DFT results

Cs3In2P3 (P21/m)
functional: r2SCAN+rVV10
nearest-neighbour In–P distance: 2.55 Å
nearest-neighbour Cs–P distance: 3.49 Å